Q: What does r2SCAN-L give for In2B2AsP3 (Pm)?
A: The volume is 18.5 Å³/atom.

As measured, BiFeO3 (perovskite) has a saturation moment per atom of 0.01 μB (in a saturating field, 5 K, weak ferromagnetism of canted antiferromagnet, epitaxial film, SQUID magnetometry).
Task: estimate the GGA-PBEsol result for rhombohedral BiFeO3 (R3c) (-1.5% uniaxial strain along [0001]).
Answer: magnetic moment 0.00 μB/atom

Task: estimate the r2SCAN meta-GGA result for Fe3Ir3Ga2 (Pmmm).
Answer: plasma frequency 2.97 eV, rms Fermi velocity 3.40 ×10⁵ m/s, resistivity times mean free path 20.7 ×10⁻¹⁶ Ω m², lowest plasma frequency 2.25 eV, highest plasma frequency 3.69 eV and resistivity times mean free path along best axis 15.0 ×10⁻¹⁶ Ω m²

Task: estimate the HSE06 hybrid DFT result for C8H10K2N2Zn (C2/c).
Answer: electronic permittivity 2.39, refractive index 1.55, birefringence 0.013, reflectance below the gap 0.046 and electronic polarisability 22.7 Å³ per formula unit

Q: What does r2SCAN+rVV10 give for Tl4PaSe4 (C2/m)?
A: The nearest neighbours (Pa–Se) is 2.84 Å and the nearest neighbours (Tl–Se) is 3.00 Å.

Q: What does r2SCAN+rVV10 give for AuGaTe2 (I-42d)?
A: The magnetic moment is 0.00 μB/atom.

Q: What does r2SCAN meta-GGA give for Hf4ZnC2As (P-6m2)?
A: The volume is 16.1 Å³/atom.

Q: What does r2SCAN meta-GGA give for RhPdGe2 (Pmc21)?
A: The plasma energy (a) is 4.9 eV, the plasma energy (b) is 2.4 eV and the plasma energy (c) is 3.2 eV.